{"formula": "vacancy-ordered double perovskite rubidium chloroplatinate", "sg": "Fm-3m, #225", "xc": "DFT-PBEsol", "unit cell volume (Z = 4) [Å³]": 969.9, "volume per atom [Å³]": 26.94}
{"formula": "Hf3 Ni4 Zn2", "sg": "C2/m, #12", "xc": "hybrid DFT (HSE06)", "unit cell volume [Å³]": 271.5, "number of formula units Z": 2}
{"formula": "Hf1 O6 Sr2 Zr1", "sg": "Fm-3m, #225", "xc": "WC", "unit cell volume [Å³]": 558.4, "number of atoms in the cell": 40}
{"formula": "F6 Ga1 In1 Pb1", "sg": "P312, #149", "xc": "DFT (r2SCAN)", "unit cell volume (9 atoms) [Å³]": 165.1, "volume per atom [Å³]": 18.34}
{"formula": "Ba2SrPbS4", "sg": "P2/m", "xc": "DFT (r2SCAN)", "unit cell volume [Å³]": 240.3, "number of atoms in the cell": 8}
{"formula": "Li1 O1 Sr1", "sg": "P4/nmm, #129", "xc": "DFT (r2SCAN)", "unit cell volume (Z = 4) [Å³]": 218.2}
{"formula": "Ba2Au3Ga", "sg": "Pmm2", "xc": "OFR2", "unit cell volume (6 atoms) [Å³]": 162.8}
{"formula": "rocksalt aluminum monophosphide", "sg": "Fm-3m, #225", "xc": "optB88-vdW", "unit cell volume (Z = 4) [Å³]": 131.4, "volume per atom [Å³]": 16.42}
{"formula": "ordered InTe0.5S0.5", "sg": "Ima2, #46", "xc": "DFT-PBEsol", "unit cell volume [Å³]": 441.2, "number of atoms in the cell": 16, "volume per atom [Å³]": 27.58}
{"formula": "S3 Sn4 Te1", "sg": "Cmmm, #65", "xc": "SG4", "unit cell volume [Å³]": 401.8, "number of formula units Z": 2}
{"formula": "Al1 Re1 V2", "sg": "P42/mmc, #131", "xc": "PET-OMat-S (machine-learned potential)", "unit cell volume (Z = 2) [Å³]": 112.1, "volume per atom [Å³]": 14.02}
{"formula": "Al2 Cd1 O6 Sn1", "sg": "P-3m1, #164", "xc": "MACE-MPA-0+D3(BJ) (machine-learned potential)", "unit cell volume [Å³]": 116.5, "number of formula units Z": 1}